## Rb2KUS4 in P2/m
r²SCAN+rVV10 results
avg. Bader charge (Rb): 0.81 e
avg. Bader charge (K): 0.79 e
avg. Bader charge (U): 2.19 e
avg. Bader charge (S): -1.15 e

## Tl2HfSe3 in P21/m
hybrid DFT (HSE06) results
calculated bandgap: 1.03 eV

## K2Sn(BO3)2 in R-3m
DFT (r2SCAN) results
bulk modulus divided by modulus of rigidity: 2.33
longitudinal speed of sound: 5.93 km/s
transverse sound velocity: 3.10 km/s
v$_{m}$: 3.47 km/s
θ$_{D}$: 444 K
theoretical minimum κ$_{L}$: 1.3 W/(m·K)

## PtNi$_{7}$ in Fm$\bar{3}$m, no. 225
DFT (r2SCAN) results
unscreened Drude ħω_p: 6.24 eV
−Re(ε)/Im(ε) at a wavelength of 633 nm: 0.53
solar absorptance of an opaque sample: 27 %
visible light transmittance of a 10 nm film: 17 %
average interband ε₂ between 800 and 2500 nm: 38

## Sn$_{2}$ZrSe$_{6}$ in C2/m, no. 12
r²SCAN+D3(BJ) results
min. optical phonon freq. at Γ (imag. as negative): 24.68 cm^-1

## InZnY in P$\bar{6}$m2, no. 187
DFT (r2SCAN) results
worst-axis ρ$_{0λ}$: 15.9 ×10⁻¹⁶ Ω m²
current spin polarisation P: -8 %

## TaSi$_{2}$ on top of Si (111), with interfacial Zn
DFT (r2SCAN) results
interfacial energy σ: 1.79 J m-2

## Mo$_{13}$Nb$_{3}$ in Amm2, no. 38
HISS results
atomic volume: 15.7 Å^3/atom

## SrB$_{4}$O$_{7}$ in Pmn2$_{1}$, no. 31, at 600 K
DFT (r2SCAN) results
ω at 50% κ$_{ph}$ accumulation (100 nm grains): 198 cm^-1
ω at 90% κ$_{ph}$ accumulation (100 nm grains): 651 cm^-1

## Cu15Zn20FeS36 in P3m1
DFT (r2SCAN) results
shear modulus G: 26 GPa
elastic modulus: 71 GPa

## Zr2TiS6 in P-31c
r²SCAN+rVV10 results
atomic volume: 21.6 Å^3/atom

## Y$_{4}$LaTe$_{6}$ in Cmcm, no. 63
r²SCAN+rVV10 results
magnetization M: 0.00 μ_B/atom

## arsenopyrite-type FeAsSe(010) surface, 14.5 Å film
HISS results
remark: doubtful: it includes the strain energy of another functional's geometry
surface energy: 1.11 J m-2

## C$_{9}$H$_{5}$N in P$\bar{1}$, no. 2, +1.5% biaxial strain in the (001) plane
r²SCAN+rVV10 results
average electron effective mass: 2.00 m₀

## InMgY$_{2}$N in P4/mmm, no. 123
DFT (r2SCAN) results
per-atom electron population of the occupied Y(4d) states: 1.9
barycentre of the filled part of the Y 4d band referenced to the Fermi energy: -2.49 eV
per-atom electron population of the occupied In(5s) states: 1.2
barycentre of the filled part of the In 5s band referenced to the Fermi energy: -5.84 eV
per-atom electron population of the occupied In(5p) states: 2.9
barycentre of the filled part of the In 5p band referenced to the Fermi energy: -1.64 eV

## Ca$_{4}$YO$_{10}$B$_{3}$ in Cm, no. 8
hybrid DFT (HSE06) results
electronic part of the relative permittivity (ε$_{el}$): 2.90
optical refractive index: 1.70
birefringence: 0.038
reflectance R (hν < E$_{g}$): 0.068
electronic polarizability: 20.6 Å³ per formula unit
experiment: size of the birefringence 0.043 (single crystal, at 532 nm); Ca4YO10B3 (Cm): refractive index 1.7152 (single crystal, at 1061 nm, middle principal value, Nd-doped)

## InScS$_{2}$ in R3m, no. 160
DFT (r2SCAN) results
remark: signs depend on the cell's orientation
Pockels coefficient r$_{33}$: 25.0 pm/V
Pockels coefficient r$_{13}$: 6.98 pm/V
Pockels coefficient r$_{22}$: -5.85 pm/V
Pockels coefficient r$_{51}$: -2.09 pm/V

## AgInO$_{5}$As in P$\bar{1}$, no. 2
DFT (r2SCAN) results
density: 5.90 g cm⁻³
energy relative to competing phases: 56 meV atom⁻¹
E$_{coh}$: 3.99 eV/atom

## Al$_{4}$RhMn$_{3}$ in P2/m, no. 10
DFT (r2SCAN) results
unscreened plasma frequency: 2.64 eV
rms Fermi velocity ⟨v_F²⟩^(1/2): 2.77 ×10⁵ m/s
resistivity–mean free path product (ρλ): 21.2 ×10⁻¹⁶ Ω m²
min. plasma freq.: 2.35 eV
largest principal plasma frequency: 2.86 eV
resistivity × MFP along the best axis: 18.0 ×10⁻¹⁶ Ω m²

## WMgS$_{4}$ in P2/c, no. 13, -3% biaxial strain in the (100) plane
BLYP results
atomic volume: 21.3 Å^3/atom

## ordered NaIn$_{1.5}$Ga$_{0.5}$Br$_{3}$ in C2/m, no. 12
r²SCAN+rVV10 shifted to the HSE06 gap results
long-wavelength refractive index: 2.22
electronic part of the relative permittivity (ε$_{el}$): 4.95
n(589 nm): 2.44
long-wavelength Δn: 0.046
birefringence at 589 nm: 0.070
direct absorption onset at α = 1 μm⁻¹: 2.28 eV

## Sc$_{2}$CaSe$_{4}$ in Fd$\bar{3}$m, no. 227
r²SCAN+rVV10 results
E above hull: 105 meV atom⁻¹
E$_{coh}$: 5.04 eV/atom
density: 3.90 g cm⁻³

## Fe$_{5}$O$_{7}$ in Cm, no. 8
r²SCAN+U results
hole mass along the b-axis: 2.8 m₀
hole effective mass along the a axis: 40 m₀

## MoNbTa$_{2}$S$_{8}$ in Pmm2, no. 25
r²SCAN+rVV10 results
atomic volume: 19.4 Å^3/atom